Calculated properties

CdZnSe₂ [Cm], p-type transport by HSE06+SOC -> Seebeck coefficient S at T = 900 K and doping concentration 1e+18 cm⁻³ 664 μV/K, Seebeck coefficient S at T = 900 K and doping concentration 1e+19 cm⁻³ 467 μV/K, Seebeck coefficient S at T = 900 K and doping concentration 1e+20 cm⁻³ 276 μV/K, Seebeck coefficient S at T = 900 K and doping concentration 1e+21 cm⁻³ 120 μV/K
Rb₆Pd₃Br₄Cl₈ [Amm2] by r2SCAN+rVV10 -> energy above the ground-state hull 1 meV/atom, cohesive energy E_c 3.21 eV/atom, mass density 3.48 g/cm^3